First-principles data

HgMnBr₄ (mercury manganese bromide) in R3̄m by r2SCAN+U+rVV10 shifted to the HSE06 gap => direct absorption onset at α = 1 μm⁻¹ 3.42 eV, calculated excess of the optical onset over the energy gap 0.34 eV, direct absorption onset at α = 10 μm⁻¹ 4.02 eV, absorption coefficient at 589 nm from direct transitions 0.00 per μm, ideal solar cell efficiency η (thickness L = 0.5 μm, direct absorption) 1.7 %
Li₄NpO₅ (lithium neptunium oxide) in I4/m by r2SCAN shifted to the HSE06 gap => direct absorption onset at α = 1 μm⁻¹ 4.99 eV, calculated excess of the optical onset over the energy gap 0.93 eV, direct absorption onset at α = 10 μm⁻¹ 5.15 eV, absorption coefficient at 589 nm from direct transitions 0.00 per μm, ideal solar cell efficiency η (thickness L = 0.5 μm, direct absorption) 0.0 %